First-principles data

With MVS, we obtain for RhNbSe2Te2 in Pm a N(E) within ~0.4 eV of E_F of 0.195 states/eV per atom. With GGA-PBEsol, we obtain for Sc3TiN2 in P63/mmc (at 6 GPa) a N(E) within ~0.4 eV of E_F of 0.705 states/eV per atom. Calculations on Cu2AlGa3O8 in R-3m with AM05+SOC yield a N(E) within ~0.4 eV of E_F of 0.499 states/eV per atom, a largest local spin magnetic moment μ_spin of 0.612 Bohr magnetons and a maximum absolute site-resolved orbital moment m_orb of 0.149 Bohr magnetons. Calculations on GaSbS2 in P2/c with LDA yield a N(E) within ~0.4 eV of E_F of 0.131 states/eV per atom and a highest Γ-point phonon frequency of the simulation cell of 353.0 cm-1. With HSE, we obtain for WNb4 in P-1 a N(E) within ~0.4 eV of E_F of 0.970 states/eV per atom. With r2SCAN+D3(BJ)+SOC, we obtain for Sn_In in CuIn in P63/mmc (on 1 of 12 sublattice sites) (remark: doubtful) a N(E) within ~0.4 eV of E_F of 0.377 states/eV per atom. Calculations on Ti substituting for Ir in VIr3 in Pm-3m (1 in 24) with HSE yield a N(E) within ~0.4 eV of E_F of 0.395 states/eV per atom. With r²SCAN, we obtain for Ru4Ir5Co3 in P3m1 a N(E) within ~0.4 eV of E_F of 0.963 states/eV per atom, a near-E_F spin polarization of -0.64 % and a largest local spin magnetic moment μ_spin of 1.882 Bohr magnetons. Calculations on YNb2Pd9 in P4/mmm with rMS-RPBEl yield a N(E) within ~0.4 eV of E_F of 0.870 states/eV per atom. With HSE12s, we obtain for a neutral In-on-Y antisite in CaYPt4In2 in P-6m2 (32-atom cell) a N(E) within ~0.4 eV of E_F of 0.370 states/eV per atom. With GGA-PBEsol, we obtain for LaYPt4Ga4 in P4mm (1 + 1 superlattice) a N(E) within ~0.4 eV of E_F of 0.561 states/eV per atom. With HSE, we obtain for Y4PtGa3 in P1 a N(E) within ~0.4 eV of E_F of 0.550 states/eV per atom. Calculations on Ti5Pb3 in P63/mcm with HSE yield a N(E) within ~0.4 eV of E_F of 0.520 states/eV per atom. Calculations on substitutional vanadium on the Ti site in MoSi2-type Ti2Pd (V doping level: 25%) with WC yield a N(E) within ~0.4 eV of E_F of 1.050 states/eV per atom. With r²SCAN, we obtain for Mg7Pt2Au2 in Imm2 a N(E) within ~0.4 eV of E_F of 0.305 states/eV per atom. Calculations on a neutral In vacancy (6-fold site) in a sheet of In3Se4 (28-atom cell) with HSE yield a N(E) within ~0.4 eV of E_F of 0.062 states/eV per atom. Calculations on Ti2V2NiZn in I-4m2 with LDA yield a N(E) within ~0.4 eV of E_F of 1.206 states/eV per atom. Calculations on NpIr2Si2 in P4/nmm with GGA-PBEsol (remark: not the ground state) yield a N(E) within ~0.4 eV of E_F of 1.613 states/eV per atom, a near-E_F spin polarization of 67.33 % and a largest local spin magnetic moment μ_spin of 3.306 Bohr magnetons. With HSE, we obtain for MgCr2O5 in Cmcm (cell parameters taken from MgV2O5) a N(E) within ~0.4 eV of E_F of 0.146 states/eV per atom, a near-E_F spin polarization of 100 % and a largest local spin magnetic moment μ_spin of 1.800 Bohr magnetons. Calculations on In2Ga5GeP2Sb6 in P1 (widely separated impurity pair) with OFR2 yield a N(E) within ~0.4 eV of E_F of 0.151 states/eV per atom. With OFR2, we obtain for Pt_Ti in L12 TiPd3 in Pm-3m (on 1 of 8 sublattice sites) (remark: doubtful: the average over energy may be far from the value at the Fermi level itself, and can even change the other way) a N(E) within ~0.4 eV of E_F of 0.528 states/eV per atom. With r²SCAN, we obtain for RhCo2Ni in P4mm a N(E) within ~0.4 eV of E_F of 0.948 states/eV per atom, a near-E_F spin polarization of -59.98 % and a largest local spin magnetic moment μ_spin of 2.007 Bohr magnetons. Calculations on NbCo4Ag in F-43m with TM yield a N(E) within ~0.4 eV of E_F of 1.138 states/eV per atom, a near-E_F spin polarization of -49.27 % and a largest local spin magnetic moment μ_spin of 1.333 Bohr magnetons. Calculations on N_C (site 4 of 8) in Nb3Si5C8 in P3m1 (N doping level: 4.17%) with MS0 yield a N(E) within ~0.4 eV of E_F of 0.357 states/eV per atom.